DFT results

HgPbSe in P3m1 by optPBE-vdW (remark: doubtful: it relaxed to a cell whose proportions differ from the given one's by over 8%) → unit-cell volume 99.93 Å³, number of atoms in the cell 3, volume per atom 33.31 Å³
BaYCuS3 in Cmcm by r2SCANh → unit cell volume (24 atoms) 555.6 Å³
Co2Pd2Zn3 in I4/mmm by r²SCAN → cell volume V (14 atoms) 182.3 Å³, volume per atom 13.02 Å³
TaTiPtAl3 in P63mc by PBEsol → cell volume V (Z = 2) 183.3 Å³